Task: estimate the DFT-PBEsol result for In$_{8}$Ni$_{2}$AuAg (space group P422, No. 89).
Answer: unit cell volume 237.6 Å³ and number of atoms in the cell 12

Task: estimate the DFT-r2SCAN result for Fe$_{17}$Th$_{2}$H$_{3}$ (space group R$\bar{3}$m, No. 166).
Answer: unit cell volume (hexagonal axes) 817.7 Å³, number of formula units Z 3 and volume per atom 12.39 Å³